## RbAgO [I4/mmm]
r2SCAN+rVV10 results
magnetic moment per formula unit: 0.00 μB

## paraelectric alpha-potassium tetrabromozincate
DFT (PBE) results
total spin moment: 0.00 μB per formula unit